First-principles data

| formula | symmetry | case | functional | remark | result | expt. |
|---|---|---|---|---|---|---|
| monoclinic Na5OsO6 | C2/m | T = 300 K | r2SCAN meta-GGA | - | median phonon MFP for thermal transport 9.1 nm; κ-weighted median phonon speed 2.6 km/s; median relaxation time of heat-carrying phonons 3.8 ps | - |
| monoclinic AgTi(SO4)2 | C2/m | - | r2SCAN+U | - | net spin moment 0.00 μB per atom | - |
| cubic Sc2Rh2O7 | Fd-3m | - | r2SCAN meta-GGA | - | bulk-to-shear modulus ratio 2.30; P-wave velocity V_P 7.81 km/s; transverse speed of sound 4.10 km/s; average sound speed v_avg 4.59 km/s; θ_Debye 620 K; minimum lattice thermal conductivity 1.8 W/m·K | - |
| rhombohedral Y3CrO6 | R-3 | - | r2SCAN+U shifted to the HSE06 gap | - | n_o(589 nm) 1.96; refractive index for 589 nm light polarised parallel to the c-axis 1.94 | - |
| tetragonal NH4FeCl4 | I41/a | - | r2SCAN+U+rVV10 shifted to the HSE06 gap | - | photon energy hν at the 1 per micron onset of direct absorption 3.72 eV; computed absorption edge offset above E_g 0.08 eV; photon energy hν at the 10 per micron onset of direct absorption 3.82 eV; coefficient of direct absorption for 589 nm light 0.00 per μm; theoretical maximum power conversion efficiency of a 0.5 μm thick solar cell from direct absorption 0.5 % | - |
| tetragonal ordered Ta0.5Nb0.5C | P4/mmm | - | PBEsol + spin-orbit coupling | - | room-temperature resistivity 17.0 μΩ·cm | - |
| orthorhombic Y6Cu2Al | Immm | - | r2SCAN meta-GGA | - | optical absorption per unit volume of a small spherical particle in water between 400 and 700 nm 22 μm²/μm³; optical absorption per unit volume of a small spherical particle in water between 700 and 1350 nm 5.3 μm²/μm³ | - |
| tetragonal Sc3MgPd2 | P4/mmm | - | r2SCAN meta-GGA | metallic, and in good metals electrons carry most of the heat | bulk-to-shear modulus ratio 2.18; P-wave velocity V_P 4.93 km/s; transverse speed of sound 2.63 km/s; average sound speed v_avg 2.94 km/s; θ_Debye 325 K; minimum lattice thermal conductivity 0.78 W/m·K | - |
| Sn3As2Te6 | P-3 | - | r2SCAN+rVV10 | - | electronic density of states N(E_F) with SO coupling 0.08 per eV per atom | - |
| tetragonal AuAlI4 | I-4 | - | DFT (PBEsol) | - | volume 37.4 Å3/atom | - |
| periclase (MgO) | - | interstitial Cr | HSE06 hybrid DFT | - | ZPL position for electron capture by a center of charge +3 3.77 eV; relaxation energy for electron capture in charge state +3 1.80 eV; vertical emission energy for radiative electron capture by the +3 state 1.97 eV; emission FWHM at 300 K for electron capture in charge state +3 0.91 eV | - |
| orthorhombic MgNiMoO(PO4)2 | Pnma | - | r2SCAN+U | - | VB effective density of states at 300 K 1.2e+20 per cm³; energy offset ΔE to the next same-spin valence band 0.00 eV; energy spacing ΔE between the α- and β-spin valence-band tops 1.38 eV | - |
| monoclinic Ba2ZnPN | P21/m | - | r2SCAN+rVV10 | - | density of states effective mass for electrons 2.3 m₀; conduction band effective density of states N_c at 300 K 8.8e+19 per cm³; CB1–CB2 separation 0.00 eV; valence-band hole effective mass 0.40 m₀; m_h* (DOS) 1.4 m₀; VB effective density of states at 300 K 4.1e+19 per cm³ | - |
| Mg3In | I4/mmm | - | r2SCAN meta-GGA | - | width of the energy range where the principal components of Re ε differ in sign 0.00 eV; average imaginary part of the interband relative permittivity (800–2500 nm) 47 | - |
| Ba-I | - | (2 1 1) slab, terminated by a half layer of Ba, with Ba beneath | r2SCAN meta-GGA | - | electron work function 2.31 eV | Ba (Im-3m): work function = 2.5 eV (approximate value, photoelectric) |
| tetragonal CrPd8 | I4/mmm | (1 0 0) slab, 12.3 Å thick | HSE06 hybrid DFT | not the ground state; doubtful | electron work function 4.63 eV | - |
| cubic TiNiPdIn | F-43m | - | r2SCAN meta-GGA | - | ε_2^inter(0.5 eV) 42; ε_2^inter(0.75 eV) 48; ε_2^inter(1 eV) 27; ε_2^inter(1.25 eV) 16; ε_2^inter(1.5 eV) 15; ε_2^inter(2 eV) 20 | - |
| Cu2O | Pn-3m | N on O's site next to a vacancy of Cu | HSE06 hybrid DFT | - | E_b for N_{O}⁰ + V_{Cu}¹⁻ → (N_{O}-V_{Cu})¹⁻ (energy cost of separating the pair) -0.07 eV | - |
| monoclinic Fe(SO4)2 | C2/m | - | r2SCAN+U+rVV10 | - | distance to the convex hull 153 meV/atom; density ρ 2.95 g/cm³ | - |
| Sr2IrIn8 | P4/mmm | (100) surface, ending in 5 In over Sr2IrIn3 | r2SCAN meta-GGA | - | electron work function 4.14 eV | - |
| SiLaBON glass (21.5 at.% Si, 16 at.% La, 2.4 at.% B, 39.1 at.% O and 21 at.% N) | - | - | r2SCAN+rVV10 | a learned potential made the glass | longitudinal elastic wave speed 5.42 km/s; v_T 2.79 km/s | - |
| monoclinic MgGa4O7 | C2/c | at 1.5 GPa | r2SCAN meta-GGA | - | static dielectric constant 14.5 | - |
| orthorhombic Fe3PtPdNi11 | Pmm2 | Ru dopant on a Fe site (site 1 of 3), 1-in-6 replacement | DFT (PBEsol) | - | average DOS within approximately ±0.4 eV of the Fermi level 1.137 states/eV per atom; near-E_F spin polarization -44.48 %; net spin magnetisation per cell 30.49 μB; maximum local spin moment 2.979 μB | - |
| trigonal NaLiCdO2 | P3m1 | ε_biax = -1.5% in the (11-20) plane | DFT-LDA | doubtful | direction-averaged optical dielectric constant 4.583; static refractive index n(0) averaged over directions 2.141 | - |